Q: What does WC give for Ba2SeH2 (#139) (+0.8% axial strain in the [100] direction)?
A: The mean electron effective mass is 0.43 m_e.

Q: What does r2SCAN+rVV10 give for C10H9ClO2 (#2)?
A: The mean electron effective mass is 4.40 m_e.

Task: estimate the DFT (r2SCAN) result for BaC4O4 (#140).
Answer: mean electron effective mass 4.30 m_e

Task: estimate the DFT (r2SCAN) result for Hf2ZrNi4Bi2Sb2 (I-42m).
Answer: mean electron effective mass 0.84 m_e

Q: What does r2SCAN+rVV10 give for MgHBr (Pbca)?
A: The mean electron effective mass is 0.55 m_e.

Task: estimate the r2SCAN+U result for bismuth magnesium manganese oxide (Bi2MgMnO6) (#14).
Answer: mean electron effective mass 1.00 m_e

Task: estimate the rMS-RPBEl result for rhombohedral Lu6MoO12 (#148) (remark: doubtful).
Answer: mean electron effective mass 2.67 m_e

Task: estimate the r2SCAN+U result for Na5CoO4 (Pbca).
Answer: mean electron effective mass 46.00 m_e

Task: estimate the DFT-PBEsol result for Cu3NbSe3Te (R3m).
Answer: mean electron effective mass 1.02 m_e

Q: What does DFT (r2SCAN) give for Cd2GeSe4 (#1)?
A: The mean electron effective mass is 0.18 m_e.

Q: What does r2SCAN+rVV10 give for K2HfTeSe2 (#63)?
A: The mean electron effective mass is 0.57 m_e.

Q: What does r2SCAN+D3(BJ)-ATM give for Na3AgCl3Br (#221)?
A: The mean electron effective mass is 0.35 m_e.

Task: estimate the r2SCAN+rVV10 result for C10H11NO2S (#2).
Answer: mean electron effective mass 2.40 m_e

Q: What does DFT (LDA) give for rubidium silver tin chloride (RbAgSnCl6) (#149)?
A: The mean electron effective mass is 0.82 m_e.

Task: estimate the DFT (r2SCAN) result for magnesium cadmium tin telluride (Mg2CdSn2Te5) (#160).
Answer: mean electron effective mass 0.59 m_e

Task: estimate the DFT (r2SCAN) result for the Fr-K-Ga compound Fr2KGa9 (#119).
Answer: mean electron effective mass 0.19 m_e